DFT results

Task: estimate the hybrid DFT (HSE06) result for SrMn<sub>3</sub>(AsO<sub>4</sub>)<sub>3</sub> [Imma].
Answer: calculated band gap 1.7 eV

Q: What does DFT (r2SCAN) give for Mo5Cr11 [Pm]?
A: The net moment is 0.0 μB per atom.

Q: What does r2SCAN+rVV10 with HSE06 band edges give for MgHg<sub>2</sub>S<sub>3</sub> [Imm2]?
A: The n type limit below conduction band is -0.37 eV.

Q: What does r2SCAN+rVV10 give for CuCl(110) [F-43m] with a SrSn(001) [Cmcm] overlayer?
A: The shortest distance across is 2.46 Å and the interface dipole is -1.18 eV.

Q: What does SevenNet-0 (machine-learned potential) give for MgMn2Au2Sn [Imm2] (remark: not the ground state)?
A: The energy of formation is 0.0 eV per atom.

Q: What does DFT (r2SCAN) give for Y2Cu3Ga [Fmmm]?
A: The interband ε2 (0.5 eV) is 99, the interband ε2 (0.75 eV) is 66, the interband ε2 (1 eV) is 38, the interband ε2 (1.25 eV) is 22, the interband ε2 (1.5 eV) is 16 and the interband ε2 (2 eV) is 8.4.

Task: estimate the DFT (r2SCAN) result for CsNdO<sub>2</sub> [P6<sub>3</sub>/mmc] (remark: 4f moments left out).
Answer: net moment 0.0 μB per atom

Q: What does r2SCAN+rVV10 give for KCaPrCl<sub>6</sub> [P-31c] (remark: 4f levels left out)?
A: The energy above hull is 68 meV/atom and the density is 2.52 g/cm³.

Task: estimate the DFT (r2SCAN) result for In2F3 [C2/m].
Answer: elastic constant (C46) -2.7 GPa

Task: estimate the DFT (r2SCAN) result for YTOS [I4/mmm].
Answer: isochoric specific heat at 298 K 0.531 J/(g K)

Q: What does DFT (r2SCAN) give for Cd2P2O7·2H2O [P-1]?
A: The nearest neighbours (H–O) is 0.98 Å, the nearest neighbours (P–O) is 1.51 Å and the nearest neighbours (Cd–O) is 2.22 Å.

Q: What does r2SCAN with HSE06 band edges give for Ir<sub>3</sub>Ta/a-SiO<sub>2</sub> (remark: a learned potential made the glass; doubtful)?
A: The hole barrier is 4.491 eV.

Q: What does hybrid DFT (HSE06) give for Br4F2Tl2U [No. 12]?
A: The sizes of the largest moments within atomic spheres (U) is 1.58 μB.

Q: What does evGW0@r2SCAN give for Na2Ga2O2SSe [Pm] (+1% biaxial strain in the (001) plane)?
A: The calculated smallest direct gap is 4.588 eV.

Task: estimate the r2SCAN+D3(BJ) result for Hf<sub>2</sub>Sn<sub>3</sub>S<sub>10</sub> [P-3m1].
Answer: lowest optical phonon at the zone centre (negative if imaginary) 13.56 cm⁻¹

Task: estimate the r2SCAN and HSE06 result for Ba4InIrO8 [Cmmm].
Answer: static permittivity 20

Task: estimate the DFT (r2SCAN) result for Ti3NbZn2 [P4/mmm].
Answer: interband ε2 (0.5 eV) 73, interband ε2 (0.75 eV) 65, interband ε2 (1 eV) 42, interband ε2 (1.25 eV) 35, interband ε2 (1.5 eV) 25 and interband ε2 (2 eV) 23

Q: What does hybrid DFT (HSE06) give for PdAuIn [Imma] (on the lattice of NiAuIn)?
A: The lowest optical phonon at the zone centre (negative if imaginary) is -25.60 cm⁻¹.

Q: What does r2SCAN with HSE06 band edges give for a vanadium-on-lithium substitution in Li<sub>4</sub>WO<sub>5</sub> [P-1] (site 2i at 0.07 0.19 0.7, in the growth that favours it most) (remark: further charges may be stable)?
A: The formation energy with Fermi level at valence band top (charge -2) is 9.65 eV, the formation energy with Fermi level at valence band top (charge -3) is 14.48 eV and the formation energy with Fermi level at valence band top (charge -4) is 20.06 eV.

Task: estimate the DFT (r2SCAN) result for sodalite-type strontium sulfoaluminate [I-43m].
Answer: mean electronic permittivity 2.45

Task: estimate the DFT (r2SCAN) result for Co<sub>2</sub>Zn [Cmcm].
Answer: nearest neighbours (Co–Co) 2.36 Å and nearest neighbours (Co–Zn) 2.47 Å

Task: estimate the DFT (r2SCAN) result for lithium niobate [Pnma].
Answer: nearest neighbours (Nb–O) 1.98 Å and nearest neighbours (Li–O) 1.99 Å

Task: estimate the DFT (r2SCAN) result for an iron-on-aluminum substitution in amorphous O<sub>0.6</sub>Al<sub>0.4</sub> (mean over sites) (remark: the same calculation in HSE06 failed its lab check; a learned potential made the glass).
Answer: transition level above valence band (+1/0) 0.46 eV, transition level above valence band (0/-1) 3.02 eV and transition level above valence band (-1/-2) 4.79 eV

Task: estimate the DFT (r2SCAN) result for Ti6Sn2As [P-62m].
Answer: elastic constant (C11) 207 GPa, elastic constant (C12) 92.4 GPa, elastic constant (C13) 98.1 GPa, elastic constant (C33) 154 GPa and elastic constant (C44) 72.0 GPa